[a fit to the RPA's screening (on r2SCAN's bands)] monoclinic OsSbS (space group P2_1/c): inverse screening length = 1.40 Å⁻¹